Computed values

Within r2SCAN, RbOsO3 (P63/mmc) is found to have a spacing between the uppermost valence band and the next one of like spin of 0.00 eV.
DyNi10Si2 (P4/nmm) was studied in r2SCAN, where its volume-normalized absorption cross section of a small nanosphere in water (400–700 nm) equals 15 μm²/μm³ and its volume-normalized absorption cross section of a small nanosphere in water (700–1350 nm) equals 4.4 μm²/μm³.
Within r2SCAN, Ca8RhPt2 (Cm) is found to have an average Bader volume of Ca of 19.9 Å³, an average Bader volume of Rh of 54.9 Å³ and an average Bader volume of Pt of 56.1 Å³.
Rb3KCu2P2 (Pm) was studied in r2SCAN+rVV10, where its calculated electronic band gap equals 1.27 eV.
Within r2SCAN, CaLaSn2 (Amm2) is found to have a shear elastic modulus of 29.4 GPa, a Young's modulus of 74.0 GPa, a Poisson ratio (ν) of 0.26, a crystal density of 5.53 g/cm^3, a B of 51.2 GPa and an A^U of 0.64.
Within r2SCAN+rVV10, a 2D sheet of SnS (Cmc21) (5 layers) is found to have an energy of cleavage of 0.51 J m⁻².
Within HSE06, EuGa2(SeO3)4 (P2/m) is found to have a calculated electronic band gap of 2.25 eV.
LiHoSe2 (R-3m) was studied in r2SCAN, where its E_f equals -1.96 eV atom⁻¹.
Within r2SCAN, TaV2B4 (Immm) is found to have an interband part of Im ε(ω) at a photon energy of 0.5 eV of 53, an interband part of Im ε(ω) at a photon energy of 0.75 eV of 44, an interband part of Im ε(ω) at a photon energy of 1 eV of 34, an interband part of Im ε(ω) at a photon energy of 1.25 eV of 32, an interband part of Im ε(ω) at a photon energy of 1.5 eV of 28 and an interband part of Im ε(ω) at a photon energy of 2 eV of 19.
Within r2SCAN+U, Pb2TiVO6 (I4mm) is found to have an E_above_hull of 8 meV atom⁻¹, a crystal density of 7.50 g/cm^3 and a DFT+SOC formation energy of -2.246 eV atom⁻¹.
Within r2SCAN, Fe2NiPd6 (Fmmm) is found to have a shortest Fe–Pd bond length of 2.54 Å and a shortest Ni–Pd bond length of 2.60 Å.
K2TbYTe4 (P2/m) was studied in r2SCAN+rVV10, where its shortest Tb–Te bond length equals 3.10 Å, its shortest Y–Te bond length equals 3.10 Å and its shortest K–Te bond length equals 3.48 Å.
Within r2SCAN, C15b HfNi5 is found to have a calculated E_g^SOC of 0.00 eV.
NiIn2O5 (C2/m) was studied in r2SCAN+U, where its crystal density equals 6.75 g/cm^3 and its energy above the convex hull of competing phases equals 69 meV atom⁻¹.
BaAgGa (P213) was studied in r2SCAN, where its mean net atomic charge of Ba from Bader analysis equals 1.21 e, its mean net atomic charge of Ag from Bader analysis equals -0.85 e and its mean net atomic charge of Ga from Bader analysis equals -0.36 e.
Within r2SCAN, Y4SeS5 (C2/m) is found to have a crystal density of 3.75 g/cm^3, an energy above the convex hull of competing phases of 86 meV atom⁻¹ and an E_coh per atom of 5.67 eV atom⁻¹.
Within HSE06, BaLuAgSe3 (Cmcm) (remark: without LO-TO splitting) is found to have a maximum zone-center phonon frequency (no LO-TO splitting) of 181 1/cm.
Cu2Ag2Au3Zn4 (P-3m1) was studied in r2SCAN (remark: elastically unstable), where its crystal density equals 11.5 g/cm^3.
Within r2SCAN, the (100) facet of Sr4Ca3Mg (P4/mmm) (terminated by Ca2Mg (out of Ca3Mg), with 4 Sr beneath) is found to have a WF of 2.90 eV.
Ge2MoF8 (P-1) was studied in r2SCAN+U+rVV10, where its stiffness coefficient c24 equals -3.2 GPa, its stiffness coefficient c25 equals 6.4 GPa, its stiffness coefficient c26 equals -2.3 GPa, its stiffness coefficient c34 equals -11.5 GPa, its stiffness coefficient c35 equals 3.5 GPa and its stiffness coefficient c36 equals -3.9 GPa.
Hole transport in As2Se3 (R-3m) was studied in r2SCAN with spin–orbit coupling (remark: The undoped crystal's own electrons and holes change the coefficient by 10 μV/K or more up to 10¹⁸ per cm³ at 600 K and up to 10¹⁹ at 900 K, and the second set's often at heavier doping and lower temperature too. Those values, of which some even have their sign reversed, hang on the gap, and on giving electrons and holes the same relaxation time. r2SCAN usually makes a gap too narrow. HSE06 gives these bands a gap of 0.74 eV), where its highest power factor normalised by the relaxation time at room temperature equals 25 ×10¹⁰ W/(m K² s), its highest power factor normalised by the relaxation time at 600 K equals 60 ×10¹⁰ W/(m K² s) and its highest power factor normalised by the relaxation time at 900 K equals 90 ×10¹⁰ W/(m K² s).
A neutral missing Ru atom in Ru2Al3 (I4/mmm) (Ru-rich) was studied in r2SCAN, where its formation energy equals 2.62 eV.
SrPt2O6 (P-31m) (at 300 K) was studied in r2SCAN, where its third- to second-order force ratio F_3/F_2 in percent at classical thermal displacements equals 14, its percentage of the inverse lifetime of heat-carrying phonons due to four-phonon collisions equals 7 and its wave-like tunneling share of κ_L in percent equals 2.
BaInP (P3m1) was studied in r2SCAN+rVV10, where its E_f equals -0.84 eV atom⁻¹.